Calculated properties

formula	system	functional	remark	effective correlation energy U for charge state 0 [eV]	effective correlation energy U for charge state -1 [eV]
amorphous SiO2	manganese-on-silicon substitution (MnSi), mean over sites	HSE06 hybrid DFT	this method failed its lab check; a learned potential made the glass; HSE06 spreads holes too much in silica	2.13	2.60